Simulation summary

* lonsdaleite (C): MACE-MPA-0 (machine-learned potential) volume of the conventional unit cell (4 atoms) 23.13 Å³
* LaAuAl6 (P4/mmm, No. 123): GGA-PBEsol volume of the conventional unit cell 158.4 Å³, number of formula units Z 1
* Sr2BaBN3 (P4/mmm): HSE06 hybrid DFT volume of the conventional unit cell (Z = 1) 133.5 Å³
* Ba2InTaO6 (Fm-3m): r2SCAN+rVV10 volume of the conventional unit cell (40 atoms) 568.0 Å³
* InAlO3 (Pm-3m, No. 221): r2SCAN meta-GGA volume of the conventional unit cell 49.30 Å³, number of atoms in the cell 5, volume per atom 9.860 Å³
* Cs2CdGe3S8 (P212121): revPBE+D3 volume of the conventional unit cell 1550 Å³, number of atoms in the cell 56
* Cs2YI2Cl4 (I4/mmm, No. 139): r2SCAN+rVV10 volume of the conventional unit cell (18 atoms) 646.7 Å³
* NiCu5 (P2/m, No. 10): PET-OMat-S (machine-learned potential) volume of the conventional unit cell 69.42 Å³, number of formula units Z 1
* ErNiAs (F-43m): N12 volume of the conventional unit cell (12 atoms) 216.5 Å³
* Hf2RuPd (P4/mmm, No. 123): GGA-PBEsol volume of the conventional unit cell 68.51 Å³, number of formula units Z 1, volume per atom 17.13 Å³
* FrAgF5 (C2/m, No. 12): r2SCAN meta-GGA volume of the conventional unit cell 260.1 Å³, number of atoms in the cell 14
* AsGaO2S (P4mm, No. 99): r2SCAN meta-GGA volume of the conventional unit cell (5 atoms) 71.30 Å³
* Na3Th2PaTe6 (C2/m, No. 12): r2SCAN+rVV10 volume of the conventional unit cell 764.6 Å³, number of atoms in the cell 24
* ZrRuCoAl (F-43m, No. 216): HSE06 hybrid DFT volume of the conventional unit cell (16 atoms) 230.2 Å³
* Nb16CuPt (Cmmm): GGA-PBEsol volume of the conventional unit cell 613.8 Å³, number of formula units Z 2
* YGe2 (I4/mmm): GGA-PBEsol volume of the conventional unit cell 133.3 Å³, number of formula units Z 2, volume per atom 22.22 Å³